Simulation summary

Y2CoWO6 [R-3], on the lattice of Y2CoCrO6 | HSEsol | largest on-site spin moment: 1.969 Bohr magnetons
cubic Rb₂MnCl₆ [No. 225], FM configuration | BEEF-vdW | largest on-site spin moment: 2.879 Bohr magnetons
cubic TiCrNiAl [No. 216], uniaxially strained by -1.2% along [001] | LAK | largest on-site spin moment: 3.753 Bohr magnetons
LiFeBr2I2 [C2], +1.5% biaxial strain in the (001) plane | DFT-PBEsol | largest on-site spin moment: 3.572 Bohr magnetons | total energy per atom referenced to zero strain: 0.665 meV atom⁻¹ | mean in-plane stress σ∥ (positive = tensile): 0.203 GPa